Formula & Space group & Functional & D(E$_{F}$) [per eV per atom] \\
\hline
SrLaBi & I4/mmm & r²SCAN+rVV10 & 0.67 \\
La$_{4}$Co$_{2}$Sn & Cc & r2SCAN & 0.54 \\
Ca3NpPu2N6 & C2/m & r2SCAN & 0.10 \\
Au$_{6}$ZnAl & P$\bar{6}$m2 & r2SCAN & 0.29 \\
YCr2Mn10 & Cmcm & r2SCAN & 0.66 \\
SrPt$_{5}$ & P6/mmm & r2SCAN & 0.50 \\
Nb$_{3}$V$_{5}$Ir$_{4}$B$_{8}$ & Pm & r2SCAN & 0.51 \\
NbAl$_{12}$ & Im$\bar{3}$ & r2SCAN & 0.54 \\
Mn$_{2}$Co$_{2}$Ir$_{2}$AlSi & P$\bar{4}$m2 & r2SCAN & 0.33 \\
Ba2Pd5Ge4 & Fmmm & r2SCAN & 0.48 \\
MnFePt$_{2}$ & P4/mmm & r2SCAN & 0.37 \\
ZrPtAl$_{5}$ & P4/mmm & r2SCAN & 0.31 \\
Th$_{3}$Si$_{2}$ & P4/mbm & r2SCAN & 0.81 \\
ZrFe$_{4}$P$_{12}$ & Im$\bar{3}$ & r2SCAN & 0.071 \\
La$_{5}$ZnGa$_{4}$ & P4/mmm & r2SCAN & 0.76 \\
BaNbV$_{2}$O$_{8}$ & C2/m & r²SCAN+U & 0.15 \\